Calculated properties

Q: What does rev-vdW-DF2 give for WMoSSe3 (P3m1)?
A: The volume of the unit cell is 119.1 Å³, the number of atoms in the cell is 6 and the volume per atom is 19.85 Å³.

Task: estimate the MACE-MPA-0 (machine-learned potential) result for Sr2Al3Sn (R-3m).
Answer: volume of the unit cell (hexagonal axes, Z = 3) 449.4 Å³

Task: estimate the HSE result for Ag2GaBS4 (No. 82).
Answer: volume of the unit cell 302.2 Å³ and number of atoms in the cell 16

Task: estimate the r²SCAN result for Cr6AlSi (P4/mmm) (remark: doubtful).
Answer: unit-cell volume (Z = 1) 101.9 Å³

Q: What does r²SCAN give for Mg4Pt2GaSi (P-6m2)?
A: The unit cell volume (Z = 1) is 138.2 Å³ and the volume per atom is 17.27 Å³.

Task: estimate the GGA-PBEsol result for Al8C3Si3 (No. 8).
Answer: unit cell volume (Z = 2) 416.1 Å³

Task: estimate the HSE result for KLiBi2Te4 (No. 166).
Answer: volume of the conventional unit cell (hexagonal axes) 793.4 Å³ and number of formula units Z 3

Q: What does r²SCAN give for BaScCo3 (No. 160)?
A: The volume of the conventional unit cell (hexagonal axes) is 372.9 Å³ and the number of formula units Z is 3.